DFT results

Q: What does r²SCAN give for La2CoGa4Sn2 [I4/mmm]?
A: The avg. Bader vol. (La) is 22.6 Å3, the avg. Bader vol. (Co) is 15.2 Å3, the avg. Bader vol. (Ga) is 20.6 Å3 and the avg. Bader vol. (Sn) is 25.6 Å3.

Task: estimate the r²SCAN+U result for Rb2FeNpO6 [Fm-3m].
Answer: avg. Bader vol. (Rb) 19.7 Å3, avg. Bader vol. (Fe) 8.1 Å3, avg. Bader vol. (Np) 13.0 Å3 and avg. Bader vol. (O) 13.0 Å3

Q: What does r²SCAN give for TbCrB4 [No. 55]?
A: The avg. Bader vol. (Tb) is 13.8 Å3, the avg. Bader vol. (Cr) is 9.5 Å3 and the avg. Bader vol. (B) is 9.0 Å3.

Q: What does r²SCAN give for Ca2Cu4GaSi3 [No. 115]?
A: The avg. Bader vol. (Ca) is 13.0 Å3, the avg. Bader vol. (Cu) is 15.8 Å3, the avg. Bader vol. (Ga) is 16.5 Å3 and the avg. Bader vol. (Si) is 18.9 Å3.